Calculated properties

TiHg3O2F6 [R-3m, rhombohedral] by r²SCAN+rVV10 → calculated minimum direct band gap 1.36 eV, calculated band gap in the presence of spin-orbit coupling 1.22 eV